Simulation summary

With LDA, we obtain for Rh4NiAuZn6 (I4/mmm) a D(E) averaged from about 0.4 eV below to about 0.4 eV above EF of 0.464 states/eV per atom. Calculations on D0a TiCu3 with r²SCAN yield a D(E) averaged from about 0.4 eV below to about 0.4 eV above EF of 0.562 states/eV per atom. With HSE06, we obtain for ordered PtSi0.75Ge1.25 (P-43m) a D(E) averaged from about 0.4 eV below to about 0.4 eV above EF of 0.293 states/eV per atom and a Γ-point frequency of the computational cell's topmost phonon branch of 318.7 cm⁻¹. With optB88-vdW, we obtain for a substitutional Pt impurity at the Ag site in Y2AgSn (P4/mmm) (25% Pt-doped) a D(E) averaged from about 0.4 eV below to about 0.4 eV above EF of 0.731 states/eV per atom. Calculations on a neutral Sn vacancy (9-fold site) in Pd2Sn (P-62m) (27-atom cell) with PBEsol yield a D(E) averaged from about 0.4 eV below to about 0.4 eV above EF of 0.419 states/eV per atom. With AM05, we obtain for Sc2ZrPdPt2 (C2/c) a D(E) averaged from about 0.4 eV below to about 0.4 eV above EF of 0.543 states/eV per atom. Calculations on a substitutional Re impurity at the Pt site in L12 TiPt3 (1-in-24 replacement) with r2SCAN+SOC yield a D(E) averaged from about 0.4 eV below to about 0.4 eV above EF of 0.453 states/eV per atom. Calculations on CrPt12Sn3 (P4/mmm) with OFR2 yield a D(E) averaged from about 0.4 eV below to about 0.4 eV above EF of 0.644 states/eV per atom, a spin polarization near the Fermi level of 38.19 % and a maximum spin magnetic moment on a single atom of 2.997 μ_B.